Simulation summary

At the DFT-HSE06 level, Ta₂TiON₄ (Cmcm) shows a unit cell volume of 395.8 Å³, a number of formula units Z of 4 and a volume per atom of 12.37 Å³. According to PET-OMat-S (machine-learned potential), In₄Sb₃As (P-43m) has a unit-cell volume of 277.9 Å³, a number of formula units Z of 1 and a volume per atom of 34.74 Å³. At the PBE+U level, TiVO3 (R3c) shows a cell volume V (hexagonal axes) of 325.5 Å³, a number of atoms in the cell of 30 and a volume per atom of 10.85 Å³. According to SevenNet-l3i5 (machine-learned potential), SnWO5 (Pmn21) has a unit-cell volume (Z = 2) of 204.8 Å³. According to r2SCAN+SOC, CdSnAsBi (I2₁2₁2₁) has a unit cell volume (16 atoms) of 528.4 Å³. At the r2SCAN+rVV10 level, PaLi₃Se₄ (C2/m) shows a cell volume (Z = 4) of 691.8 Å³. At the MACE-MPA-0 (machine-learned potential) level, Au₄CuBa₂Sb₃ (P-4m2) shows a volume of the conventional unit cell (10 atoms) of 259.5 Å³ and a volume per atom of 25.95 Å³. According to DFT-PBEsol, fluorite iridium oxide has a unit cell volume (Z = 4) of 117.3 Å³ and a volume per atom of 9.778 Å³.